Q: What does r²SCAN+U give for K$_{3}$Fe$_{2}$O$_{4}$ (space group Fdd2)?
A: The magnetic moment is 0.11 μ_B/atom.

Task: estimate the B3LYP result for CaCu$_{3}$Ge$_{4}$O$_{12}$ (space group Im$\bar{3}$).
Answer: magnetic moment 0.15 μ_B/atom